{"compound": "Nb₂PdSe₆", "space_group": "C2/m, monoclinic", "method": "r²SCAN+rVV10", "C46 [GPa]": -4.8}
{"compound": "CrIrP", "space_group": "Pnma", "method": "r2SCAN meta-GGA", "chromium 3d density of states at the Fermi energy per eV per chromium atom": 0.071, "iridium 5d density of states at the Fermi energy per eV per iridium atom": 0.055, "phosphorus 3p density of states at the Fermi energy per eV per phosphorus atom": 0.027}
{"compound": "BaNpTiO₆", "space_group": "P-31c, trigonal", "method": "r2SCAN meta-GGA", "me* in the ab plane [m0]": 9.5}
{"compound": "TaCrAl", "space_group": "Imma, orthorhombic", "method": "r2SCAN meta-GGA", "heat of formation [eV per atom]": -0.2}
{"compound": "K₂CdPb", "space_group": "Cmcm, orthorhombic", "method": "r²SCAN+rVV10", "D_calc [g/cc]": 4.40, "energy relative to competing phases [meV per atom]": -28, "cohesive energy [eV per atom]": 1.82}
{"compound": "KBeN", "space_group": "Cmce", "system": "(100) surface", "method": "r2SCAN meta-GGA", "surface energy σ [J/m^2]": 0.1}
{"compound": "Sr3SbP", "space_group": "P21/c", "method": "r²SCAN+rVV10", "computed VBM–CBM gap [eV]": 1.1}
{"compound": "Np2O2IBr", "space_group": "P4mm", "method": "HSE06 hybrid DFT", "computed minimum direct energy gap [eV]": 2.72}
{"compound": "rhombohedral Y₂C(10-14) grown on hexagonal WC(10-10)", "method": "r²SCAN+rVV10", "work of separation [J/m^2]": 2.91, "shortest interatomic distance across the interface [Å]": 1.45, "work function difference (Y₂C minus WC) [eV]": -2.59}
{"compound": "Cs₂KCrBr₆", "space_group": "Fm-3m, cubic", "method": "r²SCAN+U+rVV10", "Cr–Br nearest-neighbor distance [Å]": 2.51, "K–Br nearest-neighbor distance [Å]": 3.05, "Cs–Br nearest-neighbor distance [Å]": 3.95}
{"compound": "CsAuI4O12", "space_group": "P-1", "method": "r2SCAN meta-GGA", "heat of formation [eV per atom]": -0.5}
{"compound": "Co2Fe3Nb(PO4)6", "space_group": "R3", "method": "r²SCAN+U", "mh* (ab plane) [m0]": 10, "hole eff. mass (c direction) [m0]": 9.8}